When GdCd11AsO8S3 (P1, No. 1) is calculated with r2SCAN, the calculated density is 6.15 g/cc, the energy above the convex hull of competing phases is 149 meV per atom and the atomization energy per atom is 3.23 eV atom⁻¹.